Calculated properties

compound  symmetry  theory  result
Ga3Se  R-3m  r2SCAN+rVV10  conventional cell volume (hexagonal axes) 235.1 Å³; number of formula units Z 3; volume per atom 19.59 Å³
Al3GaN3As  P3m1  BEEF-vdW  unit cell volume 114.1 Å³; number of atoms in the cell 8
CrGeS3  P21/m  r2SCAN+rVV10  unit-cell volume 187.5 Å³; number of formula units Z 2
Mg5Cd2S4Se3  R3m  PET-MAD-S 1.6+D3(BJ) (machine-learned potential)  unit-cell volume (hexagonal axes, Z = 3) 1031 Å³
half-Heusler PdScSb  -  PW91  unit cell volume 260.1 Å³; number of atoms in the cell 12; volume per atom 21.67 Å³
ZnHgCdSe3  Imm2  Stillinger-Weber (force field)  unit cell volume (Z = 2) 313.0 Å³
Cr2ZnSe4  Fd-3m  DFT (LDA)  unit cell volume 1081 Å³; number of formula units Z 8
Nd2Cu2O5  Pbam  DFT (r2SCAN)  cell volume V (18 atoms) 215.3 Å³
Ga2SnO4  Ama2  hybrid DFT (HSE06)  unit cell volume (Z = 4) 423.6 Å³; volume per atom 15.13 Å³
Mn2BaO4  P21/m  r2SCAN+U+rVV10  volume of the unit cell (14 atoms) 192.6 Å³
C4H10Cl2N10Zn  C2/c  r2SCAN+rVV10  unit cell volume 1143 Å³; number of atoms in the cell 108; volume per atom 10.58 Å³
Tb5PbTe4  I4/m  r2SCAN+rVV10  cell volume V (Z = 2) 587.0 Å³; volume per atom 29.35 Å³